DFT results

HfRhGe in P-62m
functional: DFT-r2SCAN
permittivity at 633 nm (ε1): 8.4
permittivity at 633 nm (ε2): 18

trigonal CdNdKCl₆ in P-31c, No. 163
functional: r2SCAN+rVV10
remark: 4f levels left out
energy above hull: 69 meV/atom
density: 3.07 g/cm³

orthorhombic Ni₂BaSi₂ in Cmcm, No. 63
functional: DFT-r2SCAN
bulk modulus: 69 GPa

monoclinic VCaF₅ in C2/c, No. 15
functional: r2SCAN+U
rms displacement along one axis at 298 K (Ca): 0.087 Å
rms displacement along one axis at 298 K (V): 0.077 Å
rms displacement along one axis at 298 K (F): 0.141 Å

monoclinic MoMg₂KF₈ in C2/m, No. 12
functional: r2SCAN+U
distance to the next valence band of its spin: 0.04 eV
distance to the valence top of the other spin: 2.62 eV

alpha-quartz GeO₂ in P3₁21, No. 152, phosphorus–hydrogen defect pair (P_Ge–Hᵢ)
functional: DFT-HSE06
remark: the host may rearrange around P_Ge–H_i(0)
binding energy (positive if they attract) (between neutral defects): 2.05 eV

rhombohedral Al₂AgMgSc₄ in R-3m, No. 166
functional: DFT-r2SCAN
formation energy: -0.3 eV per atom

tetragonal TiAl₃ (101)/rhombohedral Bi₂Se₃ (0001) Schottky contact
functional: r2SCAN+rVV10 with HSE06 band edges
remark: this method failed a lab check: a barrier's change between two metals on one substrate
hole barrier: 0.64 eV